Computed values

## FeB-type YPt
PET-MAD (a learned potential that was trained on r2SCAN), at its own relaxed structure and not DFT's results
volume of the conventional unit cell (8 atoms): 176.3 Å³

## TiP2S6 [Fdd2, No. 43]
r2SCAN meta-GGA results
cell volume V (72 atoms): 1897 Å³
volume per atom: 26.35 Å³

## α-cobalt [P63/mmc, No. 194]
BEEF-vdW results
unit cell volume (2 atoms): 22.16 Å³
volume per atom: 11.08 Å³

## S [I4/mmm]
rVV10 results
volume of the unit cell: 92.24 Å³
number of atoms in the cell: 4

## Hf3Co2Si3 [Cmcm, No. 63]
r2SCAN meta-GGA results
unit cell volume (Z = 4): 480.3 Å³
volume per atom: 15.01 Å³

## Nb5W2 [I4/mmm]
DFT (PBEsol) results
unit cell volume (Z = 2): 236.0 Å³
volume per atom: 16.86 Å³

## open-framework silicon (Si24)
modified Tersoff (force field) results
unit cell volume (24 atoms): 525.4 Å³
volume per atom: 21.89 Å³

## V3Pt [Pm-3n, No. 223]
DFT (PBE) results
unit-cell volume: 111.4 Å³
number of formula units Z: 2

## KMn2SbSe [Cmcm, No. 63]
r2SCAN+rVV10 results
cell volume (Z = 4): 527.4 Å³

## KAg2Be2F7 [R32]
r2SCAN meta-GGA results
cell volume (hexagonal axes): 506.2 Å³
number of atoms in the cell: 36

## HfMo2O5 [P-1, No. 2]
r2SCAN meta-GGA results
unit cell volume: 179.7 Å³
number of formula units Z: 2

## YZn2MoO6 [Pca21, No. 29]
r2SCAN meta-GGA results
cell volume V: 968.8 Å³
number of formula units Z: 8